Calculated properties

crystal	space group	functional	result
V4GaAl4	I4/mmm	DFT-r2SCAN	bare Drude plasma energy 2.91 eV; smallest eigenvalue of the unscreened plasma frequency tensor 2.52 eV; ħω of the lowest plasmon 17.36 eV; solar-weighted absorptance of an optically thick sample 47 %; luminous transmittance T_lum for a 10 nm thin film 16 %; spectral width of the indefinite-permittivity range 0.00 eV
La3Pd4Si2	C2/m, #12	DFT-r2SCAN	bare Drude plasma energy 2.97 eV; smallest eigenvalue of the unscreened plasma frequency tensor 1.71 eV; ħω of the lowest plasmon 12.01 eV; LSPR quality factor −ε′/ε″ (λ = 633 nm) 0.42; solar-weighted absorptance of an optically thick sample 43 %; luminous transmittance T_lum for a 10 nm thin film 38 %
BaPdPtAs2	I4/mmm	DFT-r2SCAN	bare Drude plasma energy 3.88 eV; smallest eigenvalue of the unscreened plasma frequency tensor 1.92 eV; ħω of the lowest plasmon 12.80 eV; LSPR quality factor −ε′/ε″ (λ = 633 nm) 0.07; solar-weighted absorptance of an optically thick sample 46 %; luminous transmittance T_lum for a 10 nm thin film 37 %
TaNiIrAl	F-43m, #216	DFT-r2SCAN	bare Drude plasma energy 2.86 eV; ħω of the lowest plasmon 19.20 eV; solar-weighted absorptance of an optically thick sample 52 %; luminous transmittance T_lum for a 10 nm thin film 22 %; mean imaginary part of the interband dielectric function from 800 to 2500 nm 15
Mg2RuSn	P63/mmc, #194	DFT-r2SCAN	bare Drude plasma energy 4.59 eV; smallest eigenvalue of the unscreened plasma frequency tensor 3.42 eV; ħω of the lowest plasmon 14.06 eV; LSPR quality factor −ε′/ε″ (λ = 633 nm) 0.24; solar-weighted absorptance of an optically thick sample 44 %; luminous transmittance T_lum for a 10 nm thin film 45 %
D023-VAl3	-	DFT-r2SCAN	bare Drude plasma energy 3.27 eV; smallest eigenvalue of the unscreened plasma frequency tensor 2.46 eV; ħω of the lowest plasmon 17.36 eV; solar-weighted absorptance of an optically thick sample 46 %; luminous transmittance T_lum for a 10 nm thin film 19 %; spectral width of the indefinite-permittivity range 0.00 eV
TiMnFeSn	F-43m, #216	DFT-r2SCAN	bare Drude plasma energy 2.95 eV; ħω of the lowest plasmon 16.38 eV; solar-weighted absorptance of an optically thick sample 48 %; luminous transmittance T_lum for a 10 nm thin film 22 %; mean imaginary part of the interband dielectric function from 800 to 2500 nm 26
Zr2IrZn6	P-3m1, #164	DFT-r2SCAN	bare Drude plasma energy 3.08 eV; smallest eigenvalue of the unscreened plasma frequency tensor 2.60 eV; ħω of the lowest plasmon 13.99 eV; LSPR quality factor −ε′/ε″ (λ = 633 nm) 0.01; solar-weighted absorptance of an optically thick sample 40 %; luminous transmittance T_lum for a 10 nm thin film 23 %
CaMg2Au6	Immm, #71	DFT-r2SCAN	bare Drude plasma energy 5.88 eV; smallest eigenvalue of the unscreened plasma frequency tensor 4.81 eV; ħω of the lowest plasmon 8.72 eV; LSPR quality factor −ε′/ε″ (λ = 633 nm) 0.77; solar-weighted absorptance of an optically thick sample 29 %; luminous transmittance T_lum for a 10 nm thin film 31 %
ZrAu4	I4/m, #87	DFT-r2SCAN	bare Drude plasma energy 3.74 eV; smallest eigenvalue of the unscreened plasma frequency tensor 3.34 eV; ħω of the lowest plasmon 11.74 eV; LSPR quality factor −ε′/ε″ (λ = 633 nm) 0.06; solar-weighted absorptance of an optically thick sample 44 %; luminous transmittance T_lum for a 10 nm thin film 23 %
Ca4GaAl3	Pmm2, #25	DFT-r2SCAN	bare Drude plasma energy 4.14 eV; smallest eigenvalue of the unscreened plasma frequency tensor 2.30 eV; ħω of the lowest plasmon 11.90 eV; LSPR quality factor −ε′/ε″ (λ = 633 nm) 0.51; solar-weighted absorptance of an optically thick sample 39 %; luminous transmittance T_lum for a 10 nm thin film 35 %
Sc4TcTl3	P4/mmm, #123	DFT-r2SCAN	bare Drude plasma energy 3.88 eV; smallest eigenvalue of the unscreened plasma frequency tensor 2.78 eV; ħω of the lowest plasmon 11.78 eV; solar-weighted absorptance of an optically thick sample 45 %; luminous transmittance T_lum for a 10 nm thin film 19 %; spectral width of the indefinite-permittivity range 0.00 eV
LaPt2Al5	Immm, #71	DFT-r2SCAN	bare Drude plasma energy 4.96 eV; smallest eigenvalue of the unscreened plasma frequency tensor 4.40 eV; ħω of the lowest plasmon 14.35 eV; solar-weighted absorptance of an optically thick sample 41 %; luminous transmittance T_lum for a 10 nm thin film 20 %; spectral width of the indefinite-permittivity range 0.00 eV
CaIrAl	Pbcm, #57	DFT-r2SCAN	bare Drude plasma energy 3.22 eV; smallest eigenvalue of the unscreened plasma frequency tensor 1.88 eV; ħω of the lowest plasmon 12.74 eV; solar-weighted absorptance of an optically thick sample 46 %; luminous transmittance T_lum for a 10 nm thin film 27 %; spectral width of the indefinite-permittivity range 0.10 eV
TaNi2Te2S	P21/m, #11	r2SCAN+rVV10	bare Drude plasma energy 1.86 eV; smallest eigenvalue of the unscreened plasma frequency tensor 1.27 eV; ħω of the lowest plasmon 19.24 eV; solar-weighted absorptance of an optically thick sample 60 %; luminous transmittance T_lum for a 10 nm thin film 34 %; spectral width of the indefinite-permittivity range 0.00 eV
ThAl2	Fd-3m, #227	DFT-r2SCAN	bare Drude plasma energy 4.75 eV; ħω of the lowest plasmon 14.40 eV; LSPR quality factor −ε′/ε″ (λ = 633 nm) 0.34; solar-weighted absorptance of an optically thick sample 31 %; luminous transmittance T_lum for a 10 nm thin film 14 %; mean imaginary part of the interband dielectric function from 800 to 2500 nm 49